Simulation summary

compound, symmetry, case, theory, median mean free path (MFP) of heat-conducting phonons [nm], median phonon group velocity (heat-carrying modes) [km s⁻¹], median lifetime of heat-carrying phonons [ps]
Ga3O3(AsO4), R3m, at 300 K, r²SCAN, 30, 3.3, 8.8
AgNi2CoF8, Cmmm, at 300 K, r2SCAN+U, 7.8, 2.5, 3.4
BaSeS3, Pnma, at 600 K, r2SCAN+rVV10, 8.8, 2.0, 3.8
GeV2O6, P-1, at 600 K, r2SCAN+U, 12, 4.1, 2.7
CoCO3, R-3c, at 600 K, r2SCAN+U, 8.2, 3.6, 2.1
CdInSbTe, R3m, at 300 K, r2SCAN+rVV10, 110, 1.7, 55
NiGa2O4, P4122, at 300 K, r2SCAN+U, 340, 4.1, 57
BiCdSe2Br, Pnma, at 300 K, r2SCAN+rVV10, 13, 1.3, 9.5
V3O7 (trivanadium heptoxide), Pmmn, at 600 K, r2SCAN+U+rVV10, 15, 3.4, 4.4
CaCuP2O7, P21/c, at 600 K, r²SCAN, 8.7, 3.1, 2.3
scheelite-type calcium molybdate, -, at 600 K, r²SCAN, 5.0, 2.8, 1.7
HoNbO4 (holmium niobate), C2/c, at 600 K, r²SCAN, 7.6, 2.8, 2.3
BaIn2O4, Pnma, at 600 K, r²SCAN, 14, 2.7, 5.2
Ba2AsP, Cm, at 600 K, r2SCAN+rVV10, 12, 2.0, 5.1
NaSi2N3, Cmc21, at 300 K, r²SCAN, 190, 5.4, 25
KSmS2, R-3m, at 300 K, r2SCAN+rVV10, 23, 2.3, 10